First-principles data

ZnBeTe2 (I-42d)
functional: an optimally tuned hybrid (PBE-based)
tuned amount of Fock exchange in the short range: 34.7 %
Wannier spread Ω of the orbital used for tuning: 3.43 Å²